Computed values

compound; symmetry; theory; effective density of valence states at 300 K [per cm³]; distance to the next valence band of its spin [eV]; distance to the valence top of the other spin [eV]
Tl2Mn3F8; No. 12; r2SCAN+U; 3.3e+20; 0.12; 1.63